DFT results

formula	space group	system	method	remark	G0W0 conduction band offset relative to CdTe for the most stable surface [eV]
Ba2MgSi2O7	P-421m	(001) surface	band alignment in G0W0 (on r2SCAN's bands)	about 3.3 eV less on a face of like energy	6.92